Crystal & Symmetry & Functional & Remark & Result \\
\hline
BaMg$_{3}$In$_{3}$ & Pmmn, orthorhombic & r²SCAN & metallic, and in good metals electrons carry most of the heat & Pugh's ratio B/G 1.54; longitudinal speed of sound 3.89 km/s; v$_{t}$ 2.29 km/s; average speed of sound 2.54 km/s; Debye temperature (Θ$_{D}$) 251 K; minimum lattice thermal conductivity 0.52 W/(m·K) \\
WAs$_{2}$Te$_{2}$ & R3m, rhombohedral & HSE & - & p-type Fermi surface complexity factor calculated with the HSE06 hybrid functional 1.4; HSE06 hole effective mass along the lightest direction 0.67 m0; m$_{h}$* in the heaviest direction (HSE06) 0.95 m0; minimum vertical separation between the two highest valence bands near the VBM (HSE06) 0.86 eV; assured HSE06 complexity factor for holes 1.0; assured hole density-of-states effective mass (HSE06) 0.83 m0 \\